We ran r2SCAN+rVV10 with HSE06 band edges on a tetragonal CoPt(001) contact on tetragonal BaHfN₂(001) (remark: this method failed a lab check: a barrier's change between two metals on one substrate) and found that its electron barrier is 1.80 eV and its hole barrier is 0.341 eV. When ReZnSr₂O₆ in I4/m is calculated with DFT (r2SCAN), the site moments (Re) is 0.44 μB. We ran DFT (r2SCAN) on InPt₄Ca in F4̄3m and found that its absorption of a small sphere in water (400 to 700 nm) is 13 μm²/μm³ and its absorption of a small sphere in water (700 to 1350 nm) is 5.2 μm²/μm³. When PtCaTeO₆ in P312 (T = 300 K) is calculated with DFT (r2SCAN), the median speed (heat carriers along the best direction) is 2.4 km/s and the median lifetime (heat carriers along the best direction) is 16 ps. We ran DFT (PBEsol) on Co₂Ta₂Hf₃ in C2/m and found that its volume is 17.0 Å³/atom. When a (012)-oriented surface of Sr₃BaSi₂ in Pmn2₁ is calculated with DFT (r2SCAN) (remark: may be polar), the surface energy is 0.66 J/m2. We ran DFT (r2SCAN) on EuCs₃F₇ in Cm and found that its energy above hull is 5 meV/atom, its cohesive energy is 4.03 eV/atom and its density is 4.30 g/cm³. We ran r2SCAN+U and HSE06 on dibarium ferrite in Imma and found that its static dielectric constant is 27.6.